First-principles data

compound; space group; functional; distance to the next valence band [eV]
orthorhombic Ag3F4Li; Pmn2_1; r2SCAN; 0.00